Computed values

compound; symmetry; functional; result; experiment
K2Se3Sn; No. 2; r²SCAN+rVV10; "shear modulus μ 8 GPa; Young's modulus E 21 GPa"; -
S4SrY3; No. 65; r2SCAN; "shear modulus μ 52.3 GPa; Young's modulus E 130 GPa; Poisson coefficient 0.25; density 4.48 g/cc; bulk modulus 86.0 GPa; universal anisotropy index (5G_V/GR + KV/KR − 6) 1.3"; -
Ge2RhRuSr2; No. 115; r2SCAN; "shear modulus μ 34.9 GPa; Young's modulus E 83.7 GPa; Poisson coefficient 0.20; density 6.28 g/cc; bulk modulus 32.9 GPa; universal anisotropy index (5G_V/GR + KV/KR − 6) 3.1"; -
rock-salt GdTe; -; r²SCAN+rVV10; "shear modulus μ 25.2 GPa; Young's modulus E 67.0 GPa; Poisson coefficient 0.33; density 7.97 g/cc; bulk modulus 65.3 GPa; universal anisotropy index (5G_V/GR + KV/KR − 6) 8.6"; -
B31 RhSi; -; r2SCAN; "shear modulus μ 105 GPa; Young's modulus E 270 GPa; Poisson coefficient 0.29; density 7.96 g/cc; bulk modulus 204 GPa; universal anisotropy index (5G_V/GR + KV/KR − 6) 0.56"; density 8.071 g/cm³ (MnP type, X-ray density)
As2CaPd5Sr; No. 123; r2SCAN; "shear modulus μ 28.3 GPa; Young's modulus E 72.5 GPa; Poisson coefficient 0.28; density 7.92 g/cc; bulk modulus 53.8 GPa; universal anisotropy index (5G_V/GR + KV/KR − 6) 1.7"; -
AsS5Sc5; No. 12; r2SCAN; "shear modulus μ 59.0 GPa; Young's modulus E 144 GPa; Poisson coefficient 0.22; density 3.52 g/cc; bulk modulus 85.9 GPa; universal anisotropy index (5G_V/GR + KV/KR − 6) 0.44"; -
C10H14N4O4S; No. 43; r²SCAN+rVV10; "shear modulus μ 8.3 GPa; Young's modulus E 21.8 GPa; Poisson coefficient 0.31; density 1.53 g/cc; bulk modulus 19.0 GPa; universal anisotropy index (5G_V/GR + KV/KR − 6) 0.37"; -
TlCaCl3; Cmcm; r²SCAN+rVV10; "shear modulus μ 12 GPa; Young's modulus E 32 GPa"; -
LaNbO6Sr2; No. 14; r2SCAN; "shear modulus μ 57.8 GPa; Young's modulus E 151 GPa; Poisson coefficient 0.31; density 5.55 g/cc; bulk modulus 132 GPa; universal anisotropy index (5G_V/GR + KV/KR − 6) 0.34"; -